First-principles data

When NiSn4 intermetallic (#152) is calculated with PET-OMat-S (machine-learned potential), the Hill-averaged shear modulus GH is 21.16 GPa, the E_VRH is 56.54 GPa, the elastic modulus C11 is 81.21 GPa, the elastic modulus C12 is 45.21 GPa, the elastic modulus C13 is 41.79 GPa and the elastic modulus C33 is 99.52 GPa.
We ran r2SCAN+rVV10 on zirconium vanadium telluride (ZrVTe4) (#10) and found that its E_exfol is 23.0 meV/Å², its energy of exfoliation is 98 meV/atom, its monolayer DOS at EF is 0.36 per eV per atom, its monolayer work function is 5.22 eV and its single-layer total magnetization is 1.48 μB per formula unit.
When the (010) surface of Y2CoSe (Cmcm) is calculated with r2SCAN, the WF is 3.2 eV.
We ran r2SCAN on Pt4Cu3Ga2 (C2/m) (remark: metallic, and in good metals electrons carry most of the heat) and found that its Pugh's ductility index (B/G) is 3.99, its speed of longitudinal sound waves is 4.26 km/s, its transverse acoustic velocity is 1.85 km/s, its average elastic wave velocity vm is 2.09 km/s, its Debye characteristic temperature is 259 K and its amorphous limit of the lattice thermal conductivity is 0.77 W/(m·K).
When Cs2Rb3IO6 (#12) is calculated with r2SCAN, the number of electrons in occupied 2p states per O atom is 5.2 and the centre of gravity of the occupied O 2p states with respect to the top of the valence band is -1.57 eV.
When Sb on Te's site in BaW2TeO9 (P21) (in the growth that favours it most) is calculated with r2SCAN with HSE06 band edges (remark: further charges may be stable), the formation energy at the VBM for charge state +1 is -0.21 eV and the formation energy at the VBM for charge state -1 is 3.23 eV.
When Am2O2Br (#12) is calculated with r2SCAN, the magnetization is 1.44 T and the degree of spin polarisation at the Fermi energy is 100 %.
We ran r2SCAN on La6Ag5In intermetallic (#65) and found that its bulk resistivity times mean free path along the axis where the product is largest is 20.4 ×10⁻¹⁶ Ω m².